DFT results

CaScPt2Al (I-4m2) by r2SCAN meta-GGA -> nearest neighbours (Pt–Al) 2.62 Å, nearest neighbours (Sc–Pt) 2.62 Å, nearest neighbours (Ca–Pt) 3.25 Å
Y4NiGa12 (Im-3m) by r2SCAN meta-GGA -> nearest neighbours (Ni–Ga) 2.46 Å, nearest neighbours (Ga–Ga) 2.79 Å, nearest neighbours (Y–Ga) 3.01 Å
BaInSb (P3m1) by r2SCAN+rVV10 -> nearest neighbours (In–Sb) 2.99 Å, nearest neighbours (Ba–In) 3.46 Å
Ta3Pt2N (P4_132) by r2SCAN meta-GGA -> nearest neighbours (Ta–N) 2.20 Å, nearest neighbours (Pt–Pt) 2.65 Å
Sc4Pt2AgGa (R-3m) by r2SCAN meta-GGA -> nearest neighbours (Sc–Pt) 2.86 Å, nearest neighbours (Sc–Ga) 2.87 Å, nearest neighbours (Sc–Ag) 2.88 Å
Zn2CoAsO6 (C2/c) by r2SCAN+U -> nearest neighbours (As–O) 1.77 Å, nearest neighbours (Co–O) 1.88 Å, nearest neighbours (Zn–O) 1.91 Å
HoSe2 (P4/nmm) by r2SCAN meta-GGA -> nearest neighbours (Se–Se) 2.86 Å, nearest neighbours (Ho–Se) 2.94 Å
Tm5Ir3 (P4/ncc) by r2SCAN meta-GGA -> nearest neighbours (Tm–Ir) 2.79 Å